Simulation summary

1. CsRbCd2Sb2 in C2/m: PET-MAD-S 1.6 (machine-learned potential) unit-cell volume 467.4 Å³, number of formula units Z 2
2. Y4Te3Se in P-3m1: r2SCAN+rVV10 volume of the unit cell 221.2 Å³, number of formula units Z 1
3. CsRuPt3P2 in Amm2: r2SCAN unit cell volume (14 atoms) 288.4 Å³, volume per atom 20.60 Å³
4. RbCuTiN2 in P-4m2: PBE unit cell volume 85.47 Å³, number of atoms in the cell 5
5. Re3Se3SBr in P-1: r2SCAN+rVV10 conventional cell volume (16 atoms) 371.4 Å³, volume per atom 23.21 Å³
6. Pb4SnS4Se in R3m: SevenNet-l3i5 (machine-learned potential) unit cell volume (hexagonal axes) 817.5 Å³, number of formula units Z 3
7. In2ScAlN4 in Cm: PET-OMat-S+D3(BJ) (machine-learned potential) volume of the unit cell (16 atoms) 222.8 Å³
8. MnCu2TeO6 in R3: MACE-MPA-0 (machine-learned potential) volume of the conventional unit cell (hexagonal axes) 340.9 Å³, number of formula units Z 3